Within HSE06, CsInSn2Se6 [P1] is found to have a computed lowest direct bandgap of 2.24 eV.